DFT results

## strontium iridium sulfide SrIr$_{2}$S$_{4}$ (P2/c)
the learned potential PET-MAD, at its own relaxed structure and not DFT's results
volume in a learned potential, at its own relaxed structure: 21.20 Å³ per atom
formation energy in a learned potential, at its own relaxed structures: -0.989 eV per atom
energy above rivals in a learned potential, at its own relaxed structures: 89 meV per atom

## Hf2Ni5N (Cmcm)
the learned potential PET-OMATPES, at its own relaxed structure and not DFT's results
volume in a learned potential, at its own relaxed structure: 12.03 Å³ per atom
formation energy in a learned potential, at its own relaxed structures: -0.682 eV per atom
energy above rivals in a learned potential, at its own relaxed structures: 72 meV per atom